With r²SCAN, we obtain for monoclinic HPbSeCl (space group C2/m) ((001)-plane biaxial strain: +1.5%) a calculated lowest direct bandgap of 2.163 eV.

With r²SCAN with HSE06 band edges, we obtain for an O monovacancy (V_O) in orthorhombic Ba₄Ti₃O₁₀ (space group Fmm2) (Wyckoff 8c, x = 0, y = 0.07, z = 0.52) (remark: further charges may be stable) a charge-state transition level (+1/+2) referenced to the VBM of 3.28 eV and a charge-state transition level (+1/+2) under the CBM of 0.56 eV.

With r²SCAN+rVV10, we obtain for monoclinic Fr₂SnTe₂Se (space group C2/m) a heat of formation of -0.92 eV atom⁻¹.

Calculations on the In₂O₃ (110) (bixbyite structure)/Ni (111) interface with r²SCAN+rVV10 with HSE06 band edges yield an electron Schottky barrier of -0.13 eV.

Calculations on rhombohedral carbon oxysulfide (space group R3m) (P = 2 GPa) with QSGW yield a calculated band gap E_g of 8.62 eV.

With r²SCAN+rVV10, we obtain for I4/mmm XeF2(101) on P4/nmm Ba2OTe(001) a work of separation (WoS) of 1.09 J m-2, a shortest nearest-neighbor distance across the interface of 2.04 Å and an interfacial dipole of 1.92 eV.

Calculations on conduction-band electrons in monoclinic monocalcium aluminate (space group P2₁/m) with r²SCAN + SOC yield a thermoelectric power (TEP) at 600 K with doping of 1e+18 per cubic centimetre of -719 μV K⁻¹, a thermoelectric power (TEP) at 600 K with doping of 1e+19 per cubic centimetre of -520 μV K⁻¹, a thermoelectric power (TEP) at 600 K with doping of 1e+20 per cubic centimetre of -323 μV K⁻¹ and a thermoelectric power (TEP) at 600 K with doping of 1e+21 per cubic centimetre of -134 μV K⁻¹.

Calculations on the MgF₂ (100)/HfSiO₄ (110) interface, coincidence cell 2 with r²SCAN+rVV10 with HSE06 band edges yield a VBO (film − the substrate) of -2.58 eV and a CBO (film − the substrate) of -0.243 eV.

With r²SCAN+rVV10, we obtain for Bi₂O₂Se (103) on NaInSe₂ (101̄4) a work of separation (WoS) of 0.82 J m-2, a shortest nearest-neighbor distance across the interface of 2.23 Å and an interfacial dipole of 0.01 eV.

With r²SCAN, we obtain for the (301) facet of tetragonal Ni₄Pt₅ (space group I4/mmm) a specific surface energy of 1.74 J m-2.

With HSE, we obtain for triclinic Rb₂CdCr₂O₈·2H₂O (space group P1̄) a calculated direct band gap of 4.21 eV and a calculated SOC-corrected band gap of 4.13 eV.

With r²SCAN+U, we obtain for monoclinic Li₄CrGeO₆ (space group C2) a mean Bader charge on lithium atoms of 0.90 e, a mean Bader charge on chromium atoms of 2.05 e, a mean Bader charge on germanium atoms of 2.50 e and a mean Bader charge on oxygen atoms of -1.36 e.

With r²SCAN+rVV10 with HSE06 band edges, we obtain for an In-on-S antisite (In_S) in orthorhombic strontium indium sulfide (space group Fddd) (32h site at (0.02, -0.0, 0.66)) (remark: further charges may be stable) a N_unpaired (q = +3) of 0.00, a N_unpaired (q = +2) of 1, a N_unpaired (q = +1) of 0.00, a N_unpaired (q = 0) of 1 and a N_unpaired (q = -1) of 0.00.

Calculations on LaN (100) on SiGe (110), coincidence cell 2 with r²SCAN+rVV10 yield a work of separation (WoS) of 1.31 J m-2, a shortest nearest-neighbor distance across the interface of 1.76 Å and an interfacial dipole of -2.53 eV.

With r²SCAN, we obtain for hexagonal LaPt₃In₃ (space group P6₃/m) an In quadrupolar coupling constant C_Q (absolute value) of 297 MHz and a maximum indium nuclear quadrupole resonance (NQR) frequency of 49.0 MHz.

With r²SCAN, we obtain for orthorhombic Pd₄AlGe (space group Pmc2₁) an ε_1 at 633 nm of -7.3 and an ε_2 at 633 nm of 22.

Calculations on Se vacancy in Ge3TeSe2 (space group P3m1) (site 1c at 2/3 1/3 0.12, in the growth that favours it most) with r²SCAN+rVV10 with HSE06 band edges (remark: further charges may be stable) yield a formation energy with the Fermi level at midgap of 2.17 eV.

With r²SCAN+U, we obtain for monoclinic cobalt metaphosphate (space group C2/c) an rms displacement of Co along the a axis at 298 K of 0.071 Å, a root-mean-square displacement of cobalt atoms along b at 298 K of 0.081 Å, a root-mean-square displacement of cobalt along the c axis at 298 K of 0.078 Å, an rms displacement of P along the a axis at 298 K of 0.068 Å, a root-mean-square displacement of phosphorus atoms along b at 298 K of 0.077 Å and a root-mean-square displacement of phosphorus along the c axis at 298 K of 0.066 Å.

Calculations on half-Heusler HfRhSb with r²SCAN yield an electron effective mass for density of states calculations of 3.5 m0, a N_c at 300 K of 1.6e+20 per cm³, a spacing of the two lowest CBs of 0.43 eV, an effective mass of a hole (m*_h) of 0.50 m0, a valence-band density-of-states effective mass of 1.7 m0 and a N_V (300 K) of 5.5e+19 per cm³.

Calculations on bcc W (100) on Nb₃Ge (100) with r²SCAN+rVV10 yield a work of separation (WoS) of 5.67 J m-2, a shortest nearest-neighbor distance across the interface of 2.73 Å and an interfacial contact potential of 0.509 eV.

With r²SCAN+rVV10, we obtain for BaTi3Bi4 (space group Fmmm) a Fermi-level DOS including spin-orbit effects of 0.37 per eV per atom.

With GGA-PBEsol, we obtain for Nb2MoGe2 (space group P4/mbm) an elastic stiffness coefficient c33 of 274.1 GPa, an elastic stiffness coefficient c44 of 135.0 GPa, a max. Γ phonon freq. (computed cell) of 303.3 cm^-1, a Hill-averaged Poisson ratio of 0.279, an aggregate compressional wave velocity V_P of 6.190 km/s and a speed of sound (shear waves, polycrystal) of 3.425 km/s.

Calculations on tetragonal LaNb₂Ir₂ (space group I4/mmm) with r²SCAN yield an elastic tensor component C11 of 248 GPa, an elastic tensor component C12 of 130 GPa, an elastic tensor component C13 of 115 GPa, an elastic tensor component C33 of 190 GPa, an elastic tensor component C44 of 47.0 GPa and an elastic tensor component C66 of 67.5 GPa.

With r²SCAN with HSE06 band edges, we obtain for a Sn monovacancy (V_Sn) in cubic Cu₆SnWSe₈ (space group F4̄3m) a N_unpaired (q = +2) of 0.00, a N_unpaired (q = +1) of 1, a N_unpaired (q = 0) of 0.00 and a N_unpaired (q = -2) of 2.

With r²SCAN, we obtain for K2HgSiTe4 (space group I-42m) a modulus of rigidity of 10 GPa and a Young's modulus of 26 GPa.

With r²SCAN, we obtain for Sc3InO (space group Pmmm) (remark: metallic, and in good metals electrons carry most of the heat) an electronic thermal conductivity from the Wiedemann–Franz law at 300 K of 25 W/mK, a B/G of 1.95, a P-wave velocity V_P of 5.72 km/s, a v_t of 3.16 km/s, a mean sound velocity v_m of 3.52 km/s, a Debye temperature of 400 K and a minimum lattice thermal conductivity of 0.97 W/mK.

Calculations on orthorhombic scandium(III) selenide (space group Pnma) (ε_biax = +4.5% in the (001) plane, all other strains zero) with HSE yield a lowest zone-centre optic mode frequency (negative when imaginary) of 20.42 cm^-1.

With r²SCAN, we obtain for AuBe5-type UPt₅ a nearest-neighbour Pt–Pt distance of 2.63 Å and a NN U–Pt separation of 3.10 Å.

Calculations on tetragonal LiZnAlAs₂ (space group P4̄m2) with r²SCAN yield a volume of 19.3 Å^3/atom.

With r²SCAN, we obtain for La5ZnGa4 (space group P4/mmm) a modulus of rigidity of 26.6 GPa, a Young's modulus of 68.4 GPa, a Poisson's ratio σ of 0.29, a density ρ of 6.44 g/cm^3, a hydrostatic bulk modulus of 53.7 GPa and a universal elastic anisotropy (A_U) of 1.1.

With r²SCAN+rVV10, we obtain for amorphous Ge₄₇Te₁₃Se₄₀ (at.%) (remark: a learned potential made the glass) a density ρ of 4.951 g/cm^3, a Young's modulus of 27.991 GPa, an average coordination number of 2.940, an average bond distance of 2.545 Å and a ΔE_f of -0.089 eV atom⁻¹.

With r²SCAN+rVV10 with HSE06 band edges, we obtain for Ni₂Si (001) deposited on Bi₂Ti₄O₁₁ (100) (remark: this method failed a lab check: a barrier's change between two metals on one substrate) an electron Schottky barrier of 0.35 eV and a hole Schottky barrier of 3.21 eV.